DFT results

formula & symmetry & case & method & surface ionization energy [eV] \\
\hline
Cu4In3AlSe8 (copper indium aluminum selenide) & P1 & (001) surface plane, Se-terminated, with In and Se beneath, from the bulk band edges & r²SCAN & 5.11 \\
FeMnO6Si2 & C2/c & (001) surface plane, O-terminated, with O and O beneath, from the bulk band edges & HSE06 & 5.95 \\
Zr6O11 (zirconium oxide) & Pmm2 & (100) surface plane, terminated by ZrO2 (out of Zr3O6), with Zr3O5 beneath, from the bulk band edges & r²SCAN & 3.23 \\
GaB3As4 & I-42m & (102) surface & r2SCAN+rVV10 & 5.25 \\
Na2Li2CaBi2 & R-3m & (11-20) surface, 12.3 Å film & r²SCAN & 3.84 \\
LaCu2InO4 (lanthanum copper indium oxide) & P-3m1 & (11-20) surface plane, thickness t = 5.4 Å & HSE12s+SOC & 4.89 \\
Ba3Si4 (barium silicide) & P4_2/mnm & (100) surface plane, Si-terminated, with 3 Si, Ba and 4 Ba beneath, from the bulk band edges & HSE06 & 3.97 \\
melilite-type Ge2O7Sr2Zn & - & (100) surface plane, terminated by half a plane of ZnO, with O beneath, from the bulk band edges & r²SCAN & 6.46 \\
GaAl4As5 (gallium aluminum arsenide) & I-4m2 & (100) surface plane, thickness t = 4.0 Å & PBEsol & 5.58 \\
monoclinic zirconium(IV) oxide & P2_1/c & (110) surface plane, thickness t = 10.9 Å & r2SCAN+D3(BJ)-ATM & 6.08 \\
VFe4AlSi2 (vanadium iron aluminum silicide) & R-3m & (10-11) surface plane, terminated by half a plane of Al, with Fe beneath, from the bulk band edges & HSE06 & 4.28 \\
BiScS3 (bismuth scandium sulfide) & Pnma & (100) surface plane & r²SCAN & 6.30 \\